Simulation summary

P21/c Sr2B2O5(001) on F-43m TiPtSn(110) by r2SCAN+rVV10 with HSE06 band edges → band offset VBM(Sr2B2O5) − VBM(TiPtSn) -4.00 eV, band offset CBM(Sr2B2O5) − CBM(TiPtSn) 0.96 eV